formula & symmetry & functional & result \\
\hline
BiSb$_{2}$Te$_{3}$ & P$\bar{3}$m1, #164 & SCAN+rVV10 & unit cell volume (12 atoms) 387.2 Å³; volume per atom 32.26 Å³ \\
Pb$_{3}$C$_{2}$Ge & I$\bar{4}$m2, #119 & PBEsol & conventional cell volume 270.6 Å³; number of atoms in the cell 12 \\
Li$_{3}$PO$_{2}$F$_{4}$ & Ama2, #40 & HSE06 & cell volume (40 atoms) 491.6 Å³; volume per atom 12.29 Å³ \\
Cs2PdPt2S4 & Fmmm & r2SCAN+rVV10 & unit-cell volume 2819 Å³; number of atoms in the cell 108 \\
SnSi$_{4}$C$_{5}$ & R3m, #160 & PET-OMat-S (machine-learned potential) & unit cell volume (hexagonal axes) 348.2 Å³; number of formula units Z 3 \\
Ti$_{4}$Ni$_{2}$O & Fd$\bar{3}$m, #227 & PBE & volume of the conventional unit cell (112 atoms) 1454 Å³; volume per atom 12.98 Å³ \\
K$_{4}$CoMo$_{4}$O$_{15}$ & P$\bar{1}$, #2 & r2SCAN+U & conventional cell volume (48 atoms) 749.8 Å³; volume per atom 15.62 Å³ \\
Sr$_{2}$Br$_{2}$ClI & P3m1, #156 & r2SCAN & conventional cell volume 281.1 Å³; number of atoms in the cell 6; volume per atom 46.86 Å³ \\
Al$_{4}$AsSb$_{3}$ & P$\bar{4}$m2, #115 & LDA & cell volume 216.5 Å³; number of formula units Z 1 \\
EuRh$_{2}$H$_{4}$ & I4$_{1}$/a, #88 & r2SCAN & volume of the conventional unit cell 286.4 Å³; number of formula units Z 4 \\
hcp cobalt & P6$_{3}$/mmc, #194 & PBEsol & volume of the unit cell 20.67 Å³; number of atoms in the cell 2 \\
Li$_{2}$ClI & R$\bar{3}$m, #166 & PBE & cell volume (hexagonal axes) 266.2 Å³; number of atoms in the cell 12 \\
Na$_{2}$CdZnF$_{6}$ & R3, #146 & r2SCAN & conventional cell volume (hexagonal axes) 392.7 Å³; number of formula units Z 3 \\
Ca$_{3}$Cu$_{4}$Si$_{4}$ & Immm, #71 & r2SCAN & unit cell volume (Z = 2) 398.0 Å³; volume per atom 18.09 Å³ \\
In2Ga2P3As & R3m & PET-OMat-S (machine-learned potential) & unit cell volume (hexagonal axes) 585.2 Å³; number of formula units Z 3; volume per atom 24.38 Å³ \\
CsTl$_{2}$MoCl$_{8}$ & P2/m, #10 & r2SCAN+U+rVV10 & conventional cell volume 344.0 Å³; number of formula units Z 1 \\
β-MoSi2 & P6222 & PET-MAD-S 1.6 (machine-learned potential) & volume of the conventional unit cell (Z = 3) 119.1 Å³ \\
BaAuGe$_{3}$ & I4mm, #107 & HSE06 & unit cell volume 226.2 Å³; number of formula units Z 2; volume per atom 22.62 Å³ \\
AgRhSnS$_{3}$ & Cmcm, #63 & r2SCAN & cell volume V 501.8 Å³; number of atoms in the cell 24 \\
LiSn & P4/mmm, #123 & PBEsol & unit cell volume 40.46 Å³; number of formula units Z 1 \\
BiCdO2Br & P21/m & r2SCAN+rVV10 & cell volume (10 atoms) 197.2 Å³ \\
SnClI & C2/m & LDA & cell volume V (12 atoms) 382.0 Å³; volume per atom 31.83 Å³ \\
Heusler Ni2MnSn & Fm-3m & LDA & cell volume 204.0 Å³; number of formula units Z 4 \\
MnFe$_{5}$PtCo & Amm2, #38 & PBEsol & cell volume V 189.2 Å³; number of formula units Z 2 \\